With r2SCAN+rVV10, we obtain for CsBa2PaS5 (Immm) an occupied Pa 5f band center relative to the valence band maximum of -1.25 eV, a number of 3p electrons per sulfur atom in filled states of 4.9 and an occupied S 3p band center relative to the valence band maximum of -1.55 eV.
Calculations on TlAgTiTe3 (P21/m) with r2SCAN+rVV10 yield an occupied Ti 3d band center relative to the valence band maximum of -2.36 eV, a number of 5s electrons per tellurium atom in filled states of 1.8, an occupied Te 5s band center relative to the valence band maximum of -11.44 eV, a number of 5p electrons per tellurium atom in filled states of 4.5 and an occupied Te 5p band center relative to the valence band maximum of -2.88 eV.
With r2SCAN+U+rVV10, we obtain for Fe2SbBr8 (C2/m) an occupied Br 4p band center relative to the valence band maximum of -2.28 eV.